Crystal  Symmetry  System  Theory  Remark  Result  experiment
tetragonal Be2 Cu1 Ga1 Se4  I4̄2m  -  Boltzmann equation in r²SCAN  -  coherence fraction κC/(κP + κC) at 300 K from r2SCAN BTE calculations 0.66 %; ratio of largest to smallest principal lattice thermal conductivity at 300 K from the phonon Boltzmann equation at the r²SCAN level 1.17; lattice thermal conductivity along the least conductive direction at 300 K (BTE, r2SCAN) 15.25 W/m·K; mean relative phonon linewidth at 300 K (r2SCAN) 0.9 %; average κL at 300 K (BTE, r2SCAN) 16.96 W/m·K  -
triclinic Fe1 Na3 O6 Pd2  P1̄  -  r²SCAN+U  -  energy above the convex hull 79 meV/atom; density 5.39 g cm⁻³  -
cubic Cr4 Cu3 La1 O12  Im3̄  -  r²SCAN+U  -  energy above the convex hull 0.0 meV/atom; density 6.18 g cm⁻³  -
monoclinic Ba2 In1 Pt1  Cm  -  r²SCAN+rVV10  -  C44 1.4 GPa; C55 5.2 GPa; C66 12.2 GPa; C15 -1.1 GPa; C25 1.3 GPa; C35 0.0 GPa  -
orthorhombic Cu1 In1 Ni14  Amm2  -  r2SCAN  -  maximum ρλ over the transport axes 9.51 ×10⁻¹⁶ Ω m²; transport spin polarization Pt 61 %  -
tetragonal Al1 Na1 Te2  I4̄2d  -  PBEsol  -  lowest zone-center optical phonon frequency (negative if imaginary) 33.80 cm-1; mean clamped-ion dielectric constant 5.930; n_avg (long-wavelength limit, mean over directions) 2.435; optical anisotropy Δn (ne − no) -0.017  -
OsO2  P42/mnm  -  r2SCAN  -  Fermi-level DOS including spin-orbit effects 0.32 per eV per atom; atomization energy per atom with SOC 5.57 eV per atom  cohesive energy 5.47 eV per atom (heats of formation)
monoclinic Ir1 P1 Sb1  P2₁/c  arsenic atom occupying a phosphorus lattice site (As_P), in the growth regime where the defect forms most readily  r²SCAN with HSE06 band edges  -  formation energy at the VBM for charge state 0 0.09 eV; formation energy at the VBM for charge state -2 3.19 eV  -
trigonal Ca2 I6 Sn1  P3̄1m  T = 300 K  r²SCAN+rVV10  -  phonon frequency below which 50% of the heat is carried for a grain size of 100 nm 31 cm-1; phonon frequency below which 90% of the heat is carried for a grain size of 100 nm 61 cm-1  -
monoclinic As1 K1 S3  P2₁  -  r²SCAN+rVV10  -  shortest S–S distance 2.04 angstrom; minimum arsenic–sulfur bond distance d_min 2.14 angstrom; minimum potassium–sulfur bond distance d_min 3.27 angstrom  -
tetragonal Cl5 Cs2 Mo1 S1  I4mm  -  HSE06  -  magnitude of the largest Mo magnetic moment within atomic spheres 0.77 Bohr magnetons; magnitude of the largest S magnetic moment within atomic spheres 0.16 Bohr magnetons  -
AgSc5Te8  F-43m  -  r²SCAN+rVV10  -  electron occupation of the 5p subshell per tellurium atom 4.7; occupied Te 5p band centre relative to the VBM -2.15 eV  -
monoclinic Cl1 Np1 O4 P1  C2/m  -  r²SCAN shifted to the HSE06 gap  -  absorption threshold for vertical transitions at α = 1 μm⁻¹ 3.43 eV; calculated energy difference ΔE (absorption onset minus band gap) 0.04 eV; absorption threshold for vertical transitions at α = 10 μm⁻¹ 4.50 eV; α at 589 nm (direct transitions only) 0.00 per μm; ideal solar cell efficiency for a 0.5 μm thick absorber with direct absorption only 1.5 %  -
monoclinic Cl12 Mg1 Mn5  C2/m  -  r²SCAN+U+rVV10  -  θCW 5.5 K  -
trigonal Br2 Cl1 K3  P3̄m1  -  LDA  -  enthalpy of formation -2.19 eV per atom  -
monoclinic Bi2 K3 La1 Se6  C2/m  -  HSE06  -  calculated minimum direct band gap 2.74 eV  -
tetragonal As4 Hf1 La2 Rh3  P4̄m2  -  r2SCAN  -  enthalpy of formation -1.10 eV per atom  -
Ag5Si  P-62m  -  PBEsol  -  volume per atom 16.2 Å^3/atom  -
orthorhombic Bi1 O8 Ru1 Sc2  Cmmm  -  r2SCAN  -  enthalpy of formation -2.17 eV per atom  -
(100) bilayer Ruddlesden–Popper Sr₃Ir₂O₇ surface  C2/c  -  r2SCAN  on (100), O next to Sr, H to O and Sr  H₂O dissociation barrier relative to the adsorbed molecule at the r2SCAN level 0.04 eV  -
W3MoCr4  P4/mmm  -  r2SCAN  -  electron occupation of the 5d subshell per tungsten atom 4.9; EF-referenced center of mass of the occupied W 5d partial DOS -3.11 eV; electron occupation of the 4d subshell per molybdenum atom 5.2; EF-referenced center of mass of the occupied Mo 4d partial DOS -2.97 eV; electron occupation of the 3d subshell per chromium atom 5.2; EF-referenced center of mass of the occupied Cr 3d partial DOS -2.31 eV  -
Cu₂ZnSn₀.₆₂₅Ge₀.₃₇₅S₄  I4̄  random solid solution  r2SCAN  -  average Sn–S bond length 2.43 angstrom; average Ge–S bond length 2.27 angstrom  -
hexagonal Bi3 In3 Sc10  P6̄2m  -  r2SCAN  -  DOS at the Fermi level 0.48 per eV per atom  -
tetragonal Co1 Ir1 Si2 Y1  I4̄m2  -  r2SCAN  -  Y 4d projected DOS at the Fermi level (states/eV per Y atom) 0.51; Co 3d projected DOS at the Fermi level (states/eV per Co atom) 0.52; Ir 5d projected DOS at the Fermi level (states/eV per Ir atom) 0.27; Si 3p projected DOS at the Fermi level (states/eV per Si atom) 0.17  -